Computed values

formula & symmetry & method & result & experiment \\
\hline
hexagonal close-packed Li & - & DFT (PBEsol) & density of states within about 0.2 eV of the Fermi energy 0.493 states/eV per atom; Fermi velocity averaged over the Fermi surface 7.626 10⁵ m/s; polycrystalline shear modulus in the Voigt-Reuss-Hill approximation 4.73 GPa; E$_{VRH}$ 12.72 GPa; C$_{11}$ 21.19 GPa; C$_{12}$ 15.50 GPa & Li (Im-3m): Young's modulus = 11.47 GPa; Li (bcc, Im-3m): shear modulus = 4.23 GPa \\
YAl3N4 & Cmmm & DFT (PBE) & lowest zone-center optical phonon frequency (negative if imaginary) 128.4 cm⁻¹ & - \\